Calculated properties

Yb2AlSi2 (space group P4/mbm) by r²SCAN → number of 5d electrons per ytterbium atom in filled states 2.0, occupied Yb 5d band center relative to the Fermi level -3.14 eV, number of 4f electrons per ytterbium atom in filled states 13.7, occupied Yb 4f band center relative to the Fermi level -0.32 eV, number of 3p electrons per aluminum atom in filled states 2.0, occupied Al 3p band center relative to the Fermi level -3.05 eV